First-principles data

CuCdF4 [I4/mcm] by r²SCAN+U => net moment per formula unit 0.00 μB
Tm3Fe4Ge4 [Immm, #71] by DFT-r2SCAN (remark: 4f moments left out) => magnetic moment 0.00 μB/formula unit
HgVCl3 [Cmcm, #63] by r²SCAN+U+rVV10 => net moment per formula unit 0.00 μB
Tl4SnSe3 [I4/mcm, #140] by r²SCAN+rVV10 => M_tot 0.00 μB per formula unit
Sc4MnGa3 [R-3m, #166] by DFT-r2SCAN => total spin moment 2.85 μB/formula unit
CsNaLiAlO3 [Ama2] by PBE0 => magnetic moment per formula unit 0.00 μB
TaFeB3 [Cmcm] by DFT-r2SCAN => net magnetic moment 0.00 μB/formula unit
Na2ThSnSe4 [P2/m] by r²SCAN+rVV10 => total magnetic moment per formula unit 0.00 μB